Calculated properties

Formula	Symmetry	Theory	Remark	Result
Zn2PdRh2NiMg2	P-4m2	r²SCAN	-	conventional cell volume (8 atoms) 109.7 Å³
MnTa	Pm-3m	GGA-PBEsol	-	conventional cell volume (2 atoms) 27.70 Å³
Co3N	P-6m2	DFT-LDA	-	conventional cell volume (4 atoms) 35.60 Å³
VCs2AsO5	Pma2	r²SCAN	-	conventional cell volume (18 atoms) 386.3 Å³
RbSbO3	Pm-3m	r²SCANh	-	conventional cell volume (5 atoms) 64.15 Å³; volume per atom 12.83 Å³
FeSi-type OsSi	P213	r²SCAN	-	conventional cell volume 108.2 Å³; number of atoms in the cell 8
Ga3NiCa2	P6_3/mmc	r²SCAN	-	conventional cell volume (Z = 2) 223.3 Å³
hcp Re	P63/mmc	GGA-PBE	-	conventional cell volume (2 atoms) 29.74 Å³
Mg3BeSeTeS2	Cm	GGA-PBEsol	-	conventional cell volume (16 atoms) 374.5 Å³
Mn2KCs2F7	I4/mmm	PBE+U	-	conventional cell volume 442.1 Å³; number of formula units Z 2
Pu2SOCl2	P-4m2	HSE	-	conventional cell volume (Z = 1) 132.5 Å³
GaP	-	SCAN	-	conventional cell volume 162.8 Å³; number of atoms in the cell 8; volume per atom 20.35 Å³
MgSb2	I4/mcm	DFT-LDA	-	conventional cell volume 289.8 Å³; number of atoms in the cell 12
Cu3Mo4	Fmmm	EAM (force field)	doubtful: it relaxed to a cell whose proportions differ from the given one's by over 8%	conventional cell volume (28 atoms) 415.0 Å³
VLuPO	Pmma	r²SCAN+D3(BJ)	-	conventional cell volume (Z = 2) 133.4 Å³
Rb4Si2Se3S3	Cm	r²SCAN+rVV10	-	conventional cell volume 736.8 Å³; number of formula units Z 2; volume per atom 30.70 Å³
Re2NdSi2	Imma	r²SCAN	-	conventional cell volume (Z = 4) 360.6 Å³; volume per atom 18.03 Å³
CaCuSi3	I4mm	GGA-PBEsol	-	conventional cell volume (10 atoms) 165.8 Å³
Zr2Hf4C3O2	C2	GGA-PBEsol	-	conventional cell volume 288.2 Å³; number of formula units Z 2
LiF	-	PET-OMAD-S (machine-learned potential)	-	conventional cell volume 64.10 Å³; number of formula units Z 4
HfGeSi2O8	Immm	MS0	-	conventional cell volume (24 atoms) 224.9 Å³; volume per atom 9.372 Å³
SnAgMg6	P-6m2	r²SCAN	-	conventional cell volume 168.3 Å³; number of atoms in the cell 8
GaTi3N	Cmcm	r²SCAN	-	conventional cell volume (Z = 4) 270.8 Å³
ZnCuScMg	F-43m	HSE	-	conventional cell volume (16 atoms) 274.3 Å³